First-principles data

Formula  Space group  Functional  Result
Ga2Si4O11  P-1  MACE-MPA-0+D3(BJ) (machine-learned potential)  cell volume V 234.6 Å³; number of atoms in the cell 17
HfW4Se10 (hafnium tungsten selenide)  P-3m1  GFN1-xTB (tight binding)  cell volume V 290.7 Å³; number of atoms in the cell 15
Ni  Fm-3m  PET-OMat-S (machine-learned potential)  cell volume V (4 atoms) 43.06 Å³
Cu2ZnIn2S5  C2221  r²SCAN+rVV10  cell volume V 824.4 Å³; number of atoms in the cell 40
BaSrMgLaTe4  P2/m  HISS  cell volume V 278.0 Å³; number of formula units Z 1; volume per atom 34.75 Å³
Fe2PtB2  P4/mbm  PBEsol  cell volume V 95.32 Å³; number of atoms in the cell 10; volume per atom 9.532 Å³
beta-thallium(I) tellurite  -  r²SCAN+rVV10  cell volume V 476.2 Å³; number of formula units Z 4; volume per atom 19.84 Å³
MgAuGa intermetallic  F-43m  PBEsol  cell volume V (12 atoms) 236.1 Å³
LuPdPb intermetallic  P-62m  HSE06  cell volume V 197.7 Å³; number of formula units Z 3
C3Si5  R3m  PBE  cell volume V (hexagonal axes, 24 atoms) 296.5 Å³
Ba3In8Bi3 intermetallic  Immm  r²SCAN+rVV10  cell volume V (Z = 2) 872.5 Å³; volume per atom 31.16 Å³
YNiPb intermetallic  P63/mmc  HSE06  cell volume V 127.1 Å³; number of formula units Z 2